## Cl4 H2 K1 Rb1 (I422)
DFT-r2SCAN results
electric field gradient Vzz at Cl: 12.4 ×10²¹ V/m²
Cl-site field-gradient asymmetry parameter: 0.09
Cl quadrupolar coupling magnitude: 24.5 MHz
highest Cl NQR frequency: 12.3 MHz

## Ag1 Ca1 S1 Te2 Y1 (Cmcm)
r2SCAN+rVV10 results
electric field gradient Vzz at Ag: -0.23 ×10²¹ V/m²
Ag-site field-gradient asymmetry parameter: 0.58
electric field gradient Vzz at Ca: -0.71 ×10²¹ V/m²
Ca-site field-gradient asymmetry parameter: 0.10
Ca quadrupolar coupling magnitude: 0.698 MHz
highest Ca NQR frequency: 0.149 MHz

## Ca2 Ga1 Ge3 Ni4 (P4̄m2)
DFT-r2SCAN results
electric field gradient Vzz at Ca: 0.80 ×10²¹ V/m²
Ca-site field-gradient asymmetry parameter: 0.44
Ca quadrupolar coupling magnitude: 0.793 MHz
highest Ca NQR frequency: 0.167 MHz
electric field gradient Vzz at Ga: -4.11 ×10²¹ V/m²
Ga-site field-gradient asymmetry parameter: 0.00

## V2Mo4Ga3C3 (C2/c)
DFT-r2SCAN results
electric field gradient Vzz at V: 1.16 ×10²¹ V/m²
V-site field-gradient asymmetry parameter: 0.08
V quadrupolar coupling magnitude: 1.46 MHz
highest V NQR frequency: 0.313 MHz

## Ba2 Cu1 S3 (Immm)
r2SCAN+rVV10 results
electric field gradient Vzz at Ba: -3.75 ×10²¹ V/m²
Ba-site field-gradient asymmetry parameter: 0.53
Ba quadrupolar coupling magnitude: 21.4 MHz
highest Ba NQR frequency: 11.2 MHz
electric field gradient Vzz at Cu: -2.58 ×10²¹ V/m²
Cu-site field-gradient asymmetry parameter: 0.96

## Ag2 Ce1 F8 Zn1 (P1̄)
DFT-r2SCAN results
electric field gradient Vzz at Ag: 3.41 ×10²¹ V/m²
Ag-site field-gradient asymmetry parameter: 0.59
electric field gradient Vzz at Zn: 13.6 ×10²¹ V/m²
Zn-site field-gradient asymmetry parameter: 0.19
Zn quadrupolar coupling magnitude: 40.0 MHz
highest Zn NQR frequency: 11.9 MHz

## C₁₄H₈AgN₃O₃ (P1̄)
r2SCAN+rVV10 results
electric field gradient Vzz at Ag: 15.3 ×10²¹ V/m²
Ag-site field-gradient asymmetry parameter: 0.98

## La2Rh2Sb (P4/mbm)
DFT-r2SCAN results
electric field gradient Vzz at La: -8.01 ×10²¹ V/m²
La-site field-gradient asymmetry parameter: 0.74
La quadrupolar coupling magnitude: 39.9 MHz
highest La NQR frequency: 8.05 MHz
electric field gradient Vzz at Rh: 12.6 ×10²¹ V/m²
Rh-site field-gradient asymmetry parameter: 0.43

## K₂Fe(SeO₄)₂·2H₂O (P1̄)
r2SCAN+U results
electric field gradient Vzz at K: 1.28 ×10²¹ V/m²
K-site field-gradient asymmetry parameter: 0.46
K quadrupolar coupling magnitude: 1.86 MHz
highest K NQR frequency: 0.964 MHz
electric field gradient Vzz at Fe: 18.8 ×10²¹ V/m²
Fe-site field-gradient asymmetry parameter: 0.15

## HgAl2Cl8 (C2/c)
r2SCAN+rVV10 results
electric field gradient Vzz at Al: -1.76 ×10²¹ V/m²
Al-site field-gradient asymmetry parameter: 0.21
Al quadrupolar coupling magnitude: 6.23 MHz
highest Al NQR frequency: 1.85 MHz

## Ce3 In1 Ni1 Pt2 Sn2 (Amm2)
DFT-r2SCAN results
electric field gradient Vzz at Ni: -2.53 ×10²¹ V/m²
Ni-site field-gradient asymmetry parameter: 0.87
Ni quadrupolar coupling magnitude: 9.90 MHz
highest Ni NQR frequency: 5.53 MHz
electric field gradient Vzz at In: 4.70 ×10²¹ V/m²

## Au9 Ba1 Sb2 (R3̄m)
DFT-r2SCAN results
electric field gradient Vzz at Ba: 12.2 ×10²¹ V/m²
Ba-site field-gradient asymmetry parameter: 0.00
Ba quadrupolar coupling magnitude: 69.4 MHz
highest Ba NQR frequency: 34.7 MHz
electric field gradient Vzz at Sb: -7.86 ×10²¹ V/m²
Sb-site field-gradient asymmetry parameter: 0.00

## Mg7Pd2In2 (Immm)
DFT-r2SCAN results
electric field gradient Vzz at Pd: -1.40 ×10²¹ V/m²
Pd-site field-gradient asymmetry parameter: 0.43
Pd quadrupolar coupling magnitude: 22.3 MHz
highest Pd NQR frequency: 6.47 MHz
electric field gradient Vzz at In: -4.76 ×10²¹ V/m²
In-site field-gradient asymmetry parameter: 0.42

## Bi2 O4 Ra1 (C2/m)
r2SCAN+rVV10 results
electric field gradient Vzz at Ra: 26.4 ×10²¹ V/m²
Ra-site field-gradient asymmetry parameter: 0.56

## Be1 Br6 Ge1 Rb2 (R3)
r2SCAN+rVV10 results
electric field gradient Vzz at Be: 0.92 ×10²¹ V/m²
Be-site field-gradient asymmetry parameter: 0.00
Be quadrupolar coupling magnitude: 1.18 MHz
highest Be NQR frequency: 0.591 MHz
electric field gradient Vzz at Ge: -5.53 ×10²¹ V/m²
Ge-site field-gradient asymmetry parameter: 0.00

## CaAg(SeO3)2 (C2/c)
DFT-r2SCAN results
electric field gradient Vzz at Se: -34.8 ×10²¹ V/m²
Se-site field-gradient asymmetry parameter: 0.15

## As1 Ca1 Ni2 P1 (I4mm)
DFT-r2SCAN results
electric field gradient Vzz at P: 6.52 ×10²¹ V/m²
P-site field-gradient asymmetry parameter: 0.00

## Mo4 Na4 O16 U1 (I4₁/a)
r2SCAN+U results
electric field gradient Vzz at Na: 1.04 ×10²¹ V/m²
Na-site field-gradient asymmetry parameter: 0.62
Na quadrupolar coupling magnitude: 2.61 MHz
highest Na NQR frequency: 1.38 MHz
electric field gradient Vzz at Mo: 3.77 ×10²¹ V/m²
Mo-site field-gradient asymmetry parameter: 0.64

## Al1 Pt1 Rh6 (C2/m)
DFT-r2SCAN results
electric field gradient Vzz at Al: -0.29 ×10²¹ V/m²
Al-site field-gradient asymmetry parameter: 0.16
Al quadrupolar coupling magnitude: 1.03 MHz
highest Al NQR frequency: 0.307 MHz

## Br3 F2 Pu2 (C2/m)
r2SCAN+U results
electric field gradient Vzz at F: -3.02 ×10²¹ V/m²
F-site field-gradient asymmetry parameter: 0.27

## La1 Mg1 N3 (P1̄)
DFT-r2SCAN results
electric field gradient Vzz at La: 9.93 ×10²¹ V/m²
La-site field-gradient asymmetry parameter: 0.73
La quadrupolar coupling magnitude: 49.5 MHz
highest La NQR frequency: 9.99 MHz
electric field gradient Vzz at Mg: 0.92 ×10²¹ V/m²
Mg-site field-gradient asymmetry parameter: 0.37

## Na2 Sr1 Te4 U1 (I4̄m2)
r2SCAN+rVV10 results
electric field gradient Vzz at Sr: 0.58 ×10²¹ V/m²
Sr-site field-gradient asymmetry parameter: 0.12
Sr quadrupolar coupling magnitude: 4.30 MHz
highest Sr NQR frequency: 0.717 MHz

## In6 Mg2 Sn1 (P1̄)
DFT-r2SCAN results
electric field gradient Vzz at Mg: 0.58 ×10²¹ V/m²
Mg-site field-gradient asymmetry parameter: 0.85
Mg quadrupolar coupling magnitude: 2.77 MHz
highest Mg NQR frequency: 0.751 MHz
electric field gradient Vzz at Sn: -12.7 ×10²¹ V/m²
Sn-site field-gradient asymmetry parameter: 0.47

## Au1 K3 Na2 P2 (P6₃/mmc)
r2SCAN+rVV10 results
electric field gradient Vzz at Na: 1.79 ×10²¹ V/m²
Na-site field-gradient asymmetry parameter: 0.00
Na quadrupolar coupling magnitude: 4.50 MHz
highest Na NQR frequency: 2.25 MHz
electric field gradient Vzz at P: 1.81 ×10²¹ V/m²
P-site field-gradient asymmetry parameter: 0.00